crystal & symmetry & theory & heat capacity per unit mass at constant volume and 298 K [J/g·K] \\
\hline
Y2CaTe2Se2 & #10 & r2SCAN+rVV10 & 0.267 \\
Ni2CuTeO6 & #1 & r2SCAN+U & 0.469 \\